First-principles data

Crystal & Symmetry & Functional & Bandwidth-efficiency product (BEP) [GHz] & Quantum efficiency at a wavelength of 850 nm [%] \\
\hline
chalcopyrite MgSiAs2 & I-42d & a photodiode's simulation (drift-diffusion, with HSE06's gap and carriers and r2SCAN's spectrum) & 0.00 & 0.00 \\